cubic TiNb₂Al in Fm-3m by r2SCAN -> ρ 6.27 g/cm³, ΔE vs. competing phases 246 meV/atom, atomisation energy per atom 5.32 eV per atom, electronic DOS g(EF) 1.31 per eV per atom
trigonal BaCo₂N₂ in P-3m1, double counting: fixed, bands: pbesol, kelvin: 600 by PBEsol+DMFT at 600 K with a fixed double counting -> DMFT magnetic-ion character of the band-edge states (lesser of the two edge values, 0 if there is no gap or a broad band defines it) 0.00 %
Cs4RbAu2H in C2/m by r2SCAN -> Vzz(Rb) 2.27 ×10²¹ V/m², Rb quadrupolar asymmetry parameter ηQ 0.02, size of the Rb NMR quadrupolar coupling CQ 7.32 MHz, highest Rb NQR frequency 3.66 MHz, Vzz(H) 0.02 ×10²¹ V/m²
triclinic Tl₂GeSe₃ in P-1, interstitial hydrogen atom (Hᵢ), in the growth that favours it most by r²SCAN+rVV10 with HSE06 band edges -> midgap formation energy 1.36 eV
tetragonal CaZnF₄ in I4₁/a by G0W0 from r²SCAN -> calculated G0W0 direct quasiparticle gap 9.98 eV
amorphous (Al₂O₃)₀.₅₀₅(Lu₂O₃)₀.₂₉₇(SiO₂)₀.₁₉₈ by r²SCAN+rVV10 (remark: a learned potential made the glass; this method failed its lab check; its conductivities tend to be low) -> Allen-Feldman thermal conductivity at 600 K 0.972 W m⁻¹ K⁻¹
η-manganese(II) nitride by r2SCAN -> αa (300 K) 13.6 10⁻⁶/K, linear thermal expansion coefficient αb at 300 K 13.6 10⁻⁶/K, linear thermal expansion coefficient along the c axis at 300 K 2.8 10⁻⁶/K
amorphous Ag₇Sb₄₃Se₅₀ (at.%) by r2SCAN (remark: a learned potential made the glass) -> total dielectric constant (electronic + ionic) 26.9
La2Ru2CP2 in C2/m by r2SCAN -> closest Ru–C contact distance 1.90 Å, closest Ru–P contact distance 2.35 Å, closest La–C contact distance 2.77 Å
tetragonal CdBe₄Se₅ in I-4m2 by r²SCAN+rVV10 -> cell volume per atom 19 Å³/atom
MgZrZn6 in Amm2 by r2SCAN -> ΔEf -0.2 eV per atom
orthorhombic ScRh₄Si₂(001) surface in Pnma by r2SCAN -> specific surface energy 2.0 J/m2
monoclinic Cs₃Er₂YS₆ in C2/m by r²SCAN+rVV10 -> closest Er–S contact distance 2.74 Å, closest Y–S contact distance 2.76 Å, closest Cs–S contact distance 3.44 Å
Mg2Re4Si5 in Ibam by r2SCAN -> spin polarization of the current (negative for minority spin) 0.00 %, ωp,min over all directions 1.29 eV, max. eigenvalue of the ωp tensor 3.14 eV, bulk resistivity times mean free path, ρ0λ 33.8 10⁻¹⁶ Ω m², ρλ figure of merit along the optimum axis 16.8 10⁻¹⁶ Ω m², resistivity scaling figure of merit ρ0 × λ (worst axis) 83.8 10⁻¹⁶ Ω m²
Y₂BiO₂(001)/Li₂CN₂(213) by r²SCAN+rVV10 -> shortest interfacial contact distance 2.41 Å, interface dipole barrier 1.48 eV
Y5Ga2Pb13 in P2/m by r2SCAN -> ρ 9.89 g/cm³, ΔE vs. competing phases 54 meV/atom, atomisation energy per atom 3.51 eV per atom, electronic DOS g(EF) 0.56 per eV per atom
RbKZn2AsP in P3m1 by r²SCAN+rVV10 -> average Rb Bader charge 0.75 e, average K Bader charge 0.76 e, average Zn Bader charge 0.40 e, average As Bader charge -1.11 e, average P Bader charge -1.21 e
rhombohedral ordered W₀.₄Mo₀.₆ in R-3m by r2SCAN (remark: without LO-TO splitting) -> highest Γ-point phonon frequency 253 cm^-1
alpha-aluminum oxide, interstitial ruthenium atom (Ruᵢ) by DD-RSH-CAM (remark: further charges may be stable) -> donor level (+/0) above Ev 7.90 eV, donor level (+/0) below Ec 2.15 eV, transition level (0/2−) above Ev 7.96 eV, transition level (0/2−) below Ec 2.09 eV, transition level (2−/4−) above Ev 9.29 eV, transition level (2−/4−) below Ec 0.77 eV
rhombohedral ordered CdTe₀.₂₅Se₀.₇₅ in R3m, interstitial hydrogen atom (Hᵢ) by DD-RSH-CAM -> donor level (+/0) above Ev 1.30 eV, donor level (+/0) below Ec 0.01 eV
trigonal Ca₃SeS₂ in P-3m1, lithium at the calcium position (Li(Ca)), site 2d at 1/3 2/3 0.33 by r²SCAN with HSE06 band edges (remark: further charges may be stable) -> ZPL energy for electron capture by the 0 charge state 2.48 eV
tetragonal Ti₄WAl₃ in P4/mmm by r2SCAN -> closest Ti–Al contact distance 2.73 Å, closest Ti–W contact distance 2.73 Å
tetragonal Sr₂PdPt₃Si₄ in P-4m2 by r2SCAN -> calculated band gap Eg 0.0 eV
UCm2N4 in Pbam by HSE06 -> calculated band gap Eg 2.3 eV